First-principles data

| crystal | space group | functional | remark | result |
|---|---|---|---|---|
| hexagonal NaBeP | P-6m2, no. 187 | LAK | - | unit-cell volume 51.75 Å³; number of atoms in the cell 3 |
| rhombohedral Be6CN3 | R-3m, no. 166 | r2SCAN | - | unit-cell volume (hexagonal axes, 30 atoms) 209.1 Å³ |
| orthorhombic Co2ZrSi2 | Fmmm, no. 69 | r2SCAN | - | conventional cell volume 265.6 Å³; number of atoms in the cell 20 |
| hexagonal Mo2SiP | P-6m2, no. 187 | r2SCAN | - | unit cell volume 58.38 Å³; number of formula units Z 1 |
| monoclinic Li2MgSnSe2S2 | Pc, no. 7 | r2SCAN | - | conventional cell volume 383.7 Å³; number of formula units Z 2 |
| tetragonal Ni8CuRhAl10 | I4/mmm, no. 139 | r2SCAN | - | conventional cell volume 480.2 Å³; number of formula units Z 2 |
| orthorhombic Y2Ni3 | Cmce, no. 64 | OFR2 | - | unit cell volume (Z = 4) 339.5 Å³ |
| Na2BaNpCl8 | P2/m | r2SCAN+rVV10 | - | unit cell volume 356.0 Å³; number of formula units Z 1; volume per atom 29.67 Å³ |
| tetragonal Fe2Ru9Zn | P4/mmm, no. 123 | r2SCAN | doubtful | conventional cell volume (Z = 1) 160.8 Å³ |
| monoclinic InSiS3 | C2/m, no. 12 | r2SCAN+D3(BJ) | - | cell volume V (Z = 4) 442.3 Å³; volume per atom 22.12 Å³ |
| monoclinic Tl2SnMg2Te4 | C2/m, no. 12 | r2SCAN | - | unit cell volume (Z = 2) 612.3 Å³ |
| InNbBO3N | P3 | r2SCAN | - | cell volume V 462.3 Å³; number of formula units Z 4 |
| LaFe2Si2 | I4/mmm | BLYP | - | unit cell volume 173.3 Å³; number of formula units Z 2 |
| hexagonal SmRhSn | P-62m, no. 189 | r2SCAN | - | unit cell volume (9 atoms) 194.9 Å³ |
| trigonal NbSiC2 | P3m1, no. 156 | SevenNet-0 (machine-learned potential) | - | volume of the conventional unit cell (Z = 3) 147.0 Å³; volume per atom 12.25 Å³ |
| tetragonal SrTaO3 | I4/mcm, no. 140 | r2SCAN | - | cell volume 261.4 Å³; number of atoms in the cell 20 |